First-principles data

According to r²SCAN, Ra₃Bi₂MgO₉ (radium bismuth magnesium oxide) [P3̄m1, No. 164] has a density of states at the Fermi level of 0.037 per eV per atom.

At the r²SCAN level, Ca2BiO4 [Pbam] shows a density of states at the Fermi level of 0.31 per eV per atom.

According to r²SCAN, SrPdPtGe₂ (strontium palladium platinum germanide) [P4/nmm, No. 129] has a density of states at the Fermi level of 0.44 per eV per atom.

At the r²SCAN level, Zr11Ir4Zn9 [Cmmm] shows a density of states at the Fermi level of 0.48 per eV per atom.

At the r2SCAN+rVV10 level, K₃Np₂ZrS₆ (potassium neptunium zirconium sulfide) [C2/m, No. 12] shows a density of states at the Fermi level of 0.30 per eV per atom.

At the r²SCAN level, MnAu6Al2 [C2/m] shows a density of states at the Fermi level of 0.25 per eV per atom.

According to r2SCAN+U, Cr₂Fe₃O₂₄P₆Sn [P1, No. 1] has a density of states at the Fermi level of 0.22 per eV per atom.

At the r²SCAN level, DyFe₄Ge₂ (dysprosium iron germanide) [P4₂/mnm, No. 136] shows a density of states at the Fermi level of 0.50 per eV per atom.